DFT results

r²SCAN predicts that SnRuFeTi in F-43m has a formation energy of -0.34 eV per atom.
r2SCAN+rVV10 predicts that FrBaVSe4 in P21/m has a formation energy of -1.48 eV per atom.